Calculated properties

LuSF [P4/nmm] | a learned potential, on slabs that it relaxed and DFT didn't | mean surface energy of the equilibrium shape, from slabs that a learned potential relaxed and DFT didn't 0.82 J/m² | share of the equilibrium shape on its main form of face, from slabs that a learned potential relaxed and DFT didn't 60 % | flatness of the equilibrium shape, from slabs that a learned potential relaxed and DFT didn't 1.3 | elongation of the equilibrium shape, from slabs that a learned potential relaxed and DFT didn't 1 | sphericity of the equilibrium shape, from slabs that a learned potential relaxed and DFT didn't 0.90
NdAl3C3 [P63/mmc] | a learned potential, on slabs that it relaxed and DFT didn't | mean surface energy of the equilibrium shape, from slabs that a learned potential relaxed and DFT didn't 2.00 J/m² | share of the equilibrium shape on its main form of face, from slabs that a learned potential relaxed and DFT didn't 61 % | flatness of the equilibrium shape, from slabs that a learned potential relaxed and DFT didn't 1 | elongation of the equilibrium shape, from slabs that a learned potential relaxed and DFT didn't 1.06 | sphericity of the equilibrium shape, from slabs that a learned potential relaxed and DFT didn't 0.93
gadolinium oxyhydroxide (GdO(OH)) [P21/m, No. 11] | a learned potential, on slabs that it relaxed and DFT didn't | mean surface energy of the equilibrium shape, from slabs that a learned potential relaxed and DFT didn't 0.72 J/m² | share of the equilibrium shape on its main form of face, from slabs that a learned potential relaxed and DFT didn't 34 % | flatness of the equilibrium shape, from slabs that a learned potential relaxed and DFT didn't 1.57 | elongation of the equilibrium shape, from slabs that a learned potential relaxed and DFT didn't 1.15 | sphericity of the equilibrium shape, from slabs that a learned potential relaxed and DFT didn't 0.86
CuNbF6 [P312] | a learned potential, on slabs that it relaxed and DFT didn't | mean surface energy of the equilibrium shape, from slabs that a learned potential relaxed and DFT didn't 0.16 J/m² | share of the equilibrium shape on its main form of face, from slabs that a learned potential relaxed and DFT didn't 46 % | flatness of the equilibrium shape, from slabs that a learned potential relaxed and DFT didn't 1 | elongation of the equilibrium shape, from slabs that a learned potential relaxed and DFT didn't 1.08 | sphericity of the equilibrium shape, from slabs that a learned potential relaxed and DFT didn't 0.92
Sr3Cu2As2F2 [R-3m, No. 166] | a learned potential, on slabs that it relaxed and DFT didn't | mean surface energy of the equilibrium shape, from slabs that a learned potential relaxed and DFT didn't 0.72 J/m² | share of the equilibrium shape on its main form of face, from slabs that a learned potential relaxed and DFT didn't 43 % | flatness of the equilibrium shape, from slabs that a learned potential relaxed and DFT didn't 1.47 | elongation of the equilibrium shape, from slabs that a learned potential relaxed and DFT didn't 1 | sphericity of the equilibrium shape, from slabs that a learned potential relaxed and DFT didn't 0.89